{"compound": "InSb4Se7", "space_group": "P-3m1, trigonal", "method": "rev-vdW-DF2", "conventional cell volume (Z = 1) [Å³]": 320.9, "volume per atom [Å³]": 26.74}
{"compound": "Mg-Zr compound MgZr3", "space_group": "I4/mmm, tetragonal", "method": "DFT-HSE06", "conventional cell volume (8 atoms) [Å³]": 179.7}
{"compound": "Mg-Au-Cu compound MgAuCu2", "space_group": "I-4m2, tetragonal", "method": "DFT-PBEsol", "conventional cell volume [Å³]": 113.4, "number of formula units Z": 2, "volume per atom [Å³]": 14.17}
{"compound": "ZrHfSiO6", "space_group": "P3m1, trigonal", "method": "DFT-r2SCAN", "conventional cell volume (9 atoms) [Å³]": 88.85}
{"compound": "TlCs3TeS", "space_group": "P-1, triclinic", "method": "DFT-PBE", "conventional cell volume (12 atoms) [Å³]": 569.5}
{"compound": "Ir7Sb (iridium antimonide)", "space_group": "Fm-3m, cubic", "method": "DFT-r2SCAN", "conventional cell volume [Å³]": 477.1, "number of atoms in the cell": 32, "volume per atom [Å³]": 14.91}
{"compound": "TaNbO5 (tantalum niobium oxide)", "space_group": "I4mm, tetragonal", "method": "MACE-MPA-0 (machine-learned potential)", "conventional cell volume [Å³]": 271.7, "number of atoms in the cell": 14}
{"compound": "Ti2N2ICl", "space_group": "P2/c, monoclinic", "method": "r2SCAN+rVV10", "conventional cell volume [Å³]": 234.7, "number of formula units Z": 2}
{"compound": "ZrNiSi (zirconium nickel silicide)", "space_group": "C2/m, monoclinic", "method": "r2SCAN+rVV10", "conventional cell volume [Å³]": 177.9, "number of formula units Z": 4}
{"compound": "RuCoGeSi", "space_group": "Pm, monoclinic", "method": "PET-OMat-S (machine-learned potential)", "conventional cell volume (Z = 2) [Å³]": 108.2}
{"compound": "Au2As (gold arsenide)", "space_group": "Fm-3m, cubic", "method": "MS1", "conventional cell volume [Å³]": 235.0, "number of formula units Z": 4}
{"compound": "ordered AlP0.75Sb0.25", "space_group": "Amm2, orthorhombic", "method": "DFT-r2SCAN", "conventional cell volume (16 atoms) [Å³]": 360.6}
{"compound": "aluminum tetraoxycarbide", "space_group": "Cc, monoclinic", "method": "DFT-r2SCAN", "conventional cell volume (36 atoms) [Å³]": 425.9}
{"compound": "Rb2ScPuSe4", "space_group": "P2/m", "method": "r2SCAN+rVV10", "conventional cell volume [Å³]": 235.8, "number of atoms in the cell": 8}
{"compound": "Ti2Pd3", "space_group": "C2/m", "method": "DFT-PBEsol", "conventional cell volume (10 atoms) [Å³]": 149.0, "volume per atom [Å³]": 14.90}
{"compound": "Sc-Ti-Rh compound ScTiRh2", "space_group": "Fm-3m, cubic", "method": "DFT-r2SCAN", "conventional cell volume [Å³]": 249.8, "number of atoms in the cell": 16, "volume per atom [Å³]": 15.61}
{"compound": "SrH2S2", "space_group": "P-3m1, trigonal", "method": "HSE06+D3", "conventional cell volume (Z = 1) [Å³]": 111.1}
{"compound": "Ti-Pt-Hg compound TiPtHg", "space_group": "P4/nmm, tetragonal", "method": "MACE-MPA-0 (machine-learned potential)", "conventional cell volume [Å³]": 109.3, "number of formula units Z": 2, "volume per atom [Å³]": 18.21}
{"compound": "SrCa2Tl2As4 (strontium calcium thallium arsenide)", "space_group": "C2/m, monoclinic", "method": "DFT-PBEsol", "conventional cell volume [Å³]": 523.7, "number of atoms in the cell": 18}
{"compound": "Ca-Ni-Sn compound Ca3Ni2Sn3", "space_group": "C2/m, monoclinic", "method": "DFT-r2SCAN", "conventional cell volume [Å³]": 377.0, "number of atoms in the cell": 16}
{"compound": "boron carbide", "space_group": "Cm, monoclinic", "method": "r2SCAN-L", "conventional cell volume [Å³]": 216.9, "number of atoms in the cell": 30}
{"compound": "Au2SiO3", "space_group": "C2/c, monoclinic", "method": "DFT-r2SCAN", "conventional cell volume (Z = 8) [Å³]": 762.2}
{"compound": "PtTl2I5Cl", "space_group": "Pc, monoclinic", "method": "r2SCAN+rVV10", "conventional cell volume (Z = 2) [Å³]": 618.3, "volume per atom [Å³]": 34.35}
{"compound": "SrAl2O4", "space_group": "C2", "method": "r2SCAN+rVV10", "conventional cell volume (28 atoms) [Å³]": 381.4}
{"compound": "In2Te (indium telluride)", "space_group": "P-3m1, trigonal", "method": "SevenNet-l3i5 (machine-learned potential)", "remark": "doubtful: it relaxed to a cell whose proportions differ from the given one's by over 8%", "conventional cell volume [Å³]": 99.49, "number of atoms in the cell": 3}
{"compound": "Ru2CoPt4Al", "space_group": "P4/mmm", "method": "DFT-HSE06", "remark": "not the ground state; doubtful", "conventional cell volume (Z = 1) [Å³]": 114.8}
{"compound": "potassium fluorohafnate", "space_group": "C2/c, monoclinic", "method": "DFT-PBEsol", "conventional cell volume [Å³]": 512.1, "number of formula units Z": 4}
{"compound": "Nb-Ag compound Nb2Ag", "space_group": "I4/mmm, tetragonal", "method": "DFT-HSE06", "conventional cell volume (6 atoms) [Å³]": 105.9, "volume per atom [Å³]": 17.66}
{"compound": "AlAg2BSe4", "space_group": "I-4, tetragonal", "method": "DFT-HSE06", "conventional cell volume [Å³]": 350.6, "number of atoms in the cell": 16, "volume per atom [Å³]": 21.91}
{"compound": "Pd-Au-In compound PdAuIn4", "space_group": "P4/mmm, tetragonal", "method": "r2SCAN+rVV10", "conventional cell volume (6 atoms) [Å³]": 133.6}
{"compound": "Cs2PdF4 (cesium palladium fluoride)", "space_group": "I4/mmm, tetragonal", "method": "MACE-MPA-0 (machine-learned potential)", "conventional cell volume (14 atoms) [Å³]": 296.6}
{"compound": "CuBiOTe", "space_group": "P4/nmm", "method": "PET-OMat-S (machine-learned potential)", "conventional cell volume [Å³]": 159.8, "number of atoms in the cell": 8}